Task: estimate the r2SCAN meta-GGA result for Cu4Se3 (Fd-3m).
Answer: absorption cross section per particle volume (C_abs/V) for a small sphere immersed in water, 400 to 700 nm 10 μm²/μm³ and absorption cross section per particle volume (C_abs/V) for a small sphere immersed in water, 700 to 1350 nm 24 μm²/μm³

Q: What does r2SCAN meta-GGA give for tetragonal AgZn6Al (P4/mmm)?
A: The absorption cross section per particle volume (C_abs/V) for a small sphere immersed in water, 400 to 700 nm is 8.1 μm²/μm³ and the absorption cross section per particle volume (C_abs/V) for a small sphere immersed in water, 700 to 1350 nm is 0.95 μm²/μm³.